Calculated properties

Formula	Space group	System	Functional	Remark	Result
zirconium titanium sulfide (Zr2Ti3S2)	C2/m	-	r2SCAN	-	ωp 2.72 eV; root mean square (RMS) electron velocity on the Fermi surface 2.91 ×10⁵ m/s; product of resistivity and mean free path 20.8 ×10⁻¹⁶ Ω m²; minimum plasma frequency 2.38 eV; maximum plasma energy ħω_p 3.21 eV; figure of merit ρλ along the optimal transport axis 15.3 ×10⁻¹⁶ Ω m²
Sr2Mn3Sb2O2	I4/mmm	at a temperature of 300 K	r2SCAN	-	median mean free path (MFP) of heat-conducting phonons 15 nm; thermal-conductivity-weighted median phonon group velocity 2.1 km/s; median τ of heat-carrying phonons 8.1 ps
Na2Mn(SO4)2·4H2O	P21/c	-	r²SCAN+U	-	mean Na Bader volume 8.8 Å^3; mean Mn Bader volume 10.2 Å^3; mean H Bader volume 1.7 Å^3; mean S Bader volume 3.6 Å^3; mean O Bader volume 17.0 Å^3
calcium gold nitride (Ca2AuN)	R3m	-	r2SCAN	doubtful	direction-averaged hole mass mh (harmonic mean) 3.198 m_0
RbHfNOF6	P3m1	-	r²SCAN+rVV10	-	D_calc 4.46 g/cm3; energy above the convex hull of competing phases 42 meV/atom; cohesion energy 4.89 eV per atom
MgSiTeO6	P-31c	-	r2SCAN	-	ΔHf -2.2 eV per atom
epsilon-Bi2O3	-	substitutional Mg on the Bi site	HSE06	-	ε(+/−) − Ev 0.71 eV; Ec − ε(+/−) 2.56 eV
GaAl3N4	Pm	Mg on Al's site, site 1a at 0.5 0 0.33	r²SCAN with HSE06 band edges	further charges may be stable	ε(0/−) − Ev 0.89 eV; Ec − ε(0/−) 4.04 eV
gadolinium ruthenium oxide (Gd3RuO7)	Cmc21	-	r2SCAN	the magnetic order is undecided	maximum on-site magnetic moment 6.87 Bohr magnetons; magnetic polarization J 0.56 T; energy of the lowest non-ferromagnetic order relative to the ferromagnetic state -12 meV per magnetic atom
NiAs-type NiBi	-	-	r2SCAN	-	ε2^inter(3 eV) 18; ε2^inter(5 eV) 6.6
intermetallic La3Sn4	Cmcm	-	r2SCAN	-	DOS at EF 0.40 per eV per atom
R-3m CdCN2(01-12) on I4/mmm Ca4As2O(001)	-	-	r²SCAN+rVV10	-	work of interfacial separation 0.85 J/m²; shortest interatomic distance across the interface 2.38 Å; potential step due to the interface dipole 0.42 eV
Sr4Zr4O11	Pm	-	r2SCAN	-	elastic stiffness constant C44 79.3 GPa; elastic stiffness constant C55 91.9 GPa; elastic stiffness constant C66 75.1 GPa; elastic stiffness constant C15 -0.6 GPa; elastic stiffness constant C25 -3.5 GPa; elastic stiffness constant C35 3.7 GPa
CH2As4	Pm	-	rev-vdW-DF2	-	lowest Γ-point phonon frequency excluding acoustic modes (imaginary reported as negative) -44.06 cm^-1
B4P3Bi	Amm2	-	SevenNet-l3i5 (machine-learned potential)	without LO-TO splitting	maximum zone-center phonon frequency (no LO-TO splitting) 831 cm^-1
Cu2MgSiSe3S	Cm	S vacancy defect	r²SCAN with HSE06 band edges	-	ε(2+/0) − Ev 0.64 eV; Ec − ε(2+/0) 1.58 eV
intermetallic Fe3Pd5	Cmmm	FM spin arrangement	PBEsol	-	density of states N(E) averaged over approximately EF ± 0.4 eV 0.841 states/eV per atom; spin polarization P close to the Fermi level -59.71 %; maximum spin magnetic moment on a single atom 3.133 Bohr magnetons
Y3RuPt2InSn2	Amm2	-	r2SCAN	-	average interband ε₂ between 800 and 2500 nm 20
intermetallic YRhZn3	P21/m	-	r2SCAN	-	elastic stiffness constant C11 125 GPa; elastic stiffness constant C12 58.3 GPa; elastic stiffness constant C13 98.2 GPa; elastic stiffness constant C22 154 GPa; elastic stiffness constant C23 77.4 GPa; elastic stiffness constant C33 122 GPa
NaSr3Sb2H	Immm	-	r²SCAN+rVV10	-	electric field gradient Vzz at Na -0.27 ×10²¹ V/m²; EFG asymmetry parameter η at the Na site 0.66; magnitude of the Na quadrupole coupling constant 0.689 MHz; highest ν_NQR(Na) 0.368 MHz; electric field gradient Vzz at Sb 4.97 ×10²¹ V/m²; EFG asymmetry parameter η at the Sb site 0.56
reidite (ZrSiO4)	-	Si vacancy defect, at the chemical potential limit most favorable to the defect	r²SCAN with HSE06 band edges	further charges may be stable	formation energy at the VBM for charge state -2 10.89 eV; formation energy at the VBM for charge state -3 13.28 eV; formation energy at the VBM for charge state -4 15.55 eV
barium hafnium fluoride (Ba3HfF10)	Cmcm	electrons	r²SCAN+SOC	The electrons are so heavy that they may hop rather than move in bands, which the calculation assumes	Seebeck coefficient α for a doping density of 1e+18/cm³ at 600 K -736 μV/K; Seebeck coefficient α for a doping density of 1e+19/cm³ at 600 K -538 μV/K; Seebeck coefficient α for a doping density of 1e+20/cm³ at 600 K -339 μV/K; Seebeck coefficient α for a doping density of 1e+21/cm³ at 600 K -138 μV/K
rubidium iron gallium fluoride (RbFeGaF6)	P312	applied [0001]–[1-100] shear of +1.2%	PBEsol	-	net spin moment 0.4 μB/atom
CdMg3O4	P-4m2	-	HSE06	-	cell volume per atom 13 Å3/atom